Simulation summary

zinc-blende ZnS (+1% biaxial strain parallel to (001)) was studied in DFT (PBEsol), where its total energy per atom referenced to zero strain equals 0.979 meV per atom and its mean in-plane stress (negative in compression) equals 0.905 GPa.

Within r2SCAN meta-GGA, BaSr(TeO3)2 [P1] is found to have a cell volume per atom of 19 A^3/atom.

trigonal Cr1 F2 Na5 O8 P2 [No. 147] was studied in r2SCAN+U, where its formation energy per atom equals -2.6 eV/atom.

LuPaPt2 [P21/m] was studied in r2SCAN meta-GGA, where its calculated energy band gap equals 0.0 eV.

irarsite (IrAsS) [No. 198] (temperature: 300) was studied in DFT (PBEsol), where its largest eigenvalue of the κ_l tensor at 300 K (Peierls–Boltzmann equation, DFT-PBEsol) equals 39.92 W m⁻¹ K⁻¹, its PBEsol Boltzmann-transport lattice thermal conductivity κ_l along the lowest-κ direction at 300 K equals 39.92 W m⁻¹ K⁻¹, its lattice thermal conductivity anisotropy κ_max/κ_min at 300 K (PBEsol, BTE) equals 1.00, its average lattice thermal conductivity of the isotopically pure crystal at 300 K (BTE, PBEsol) equals 40.40 W m⁻¹ K⁻¹, its average fractional linewidth Γ/ω at T = 300 K from the phonon BTE with PBEsol force constants equals 0.2 % and its MFP above which phonons contribute half of κ_L at 300 K from the Boltzmann transport equation with PBEsol equals 203.1 nm.

rhombohedral Li1 Lu2 O4 Rb1 [No. 166] was studied in r2SCANh, where its calculated energy band gap equals 4.9 eV.

Within r2SCAN meta-GGA, tetragonal Hf3 N1 Pt1 [No. 129] is found to have a volumetric mass density of 15.03 g/cm³, an E_coh of 7.10 eV/atom and a Fermi-level density of states of 0.54 per eV per atom.

cubic Nb1 Ta3 [No. 225] was studied in DFT (PBEsol), where its density of electronic states g(E) within roughly 0.4 eV on either side of the Fermi level equals 1.299 states/eV per atom, its Hill-averaged shear modulus G_H equals 61.67 GPa, its isotropic Young's modulus in the Voigt–Reuss–Hill (VRH) scheme equals 168.1 GPa, its highest phonon frequency at q = 0 for the cell used in the calculation equals 192.0 cm^-1, its ΔH_mix from the Im-3m end members Nb and Ta equals 0.526 meV per atom and its polycrystalline Poisson's ratio ν (Hill average) equals 0.362.